Calculated properties

MPB, on r2SCAN gives gamma-Bi2MoO6 (gap: own, wavelength: 633, height: 127) a smallest distance between the centers of two waveguides for 633 nm light of 646 nm.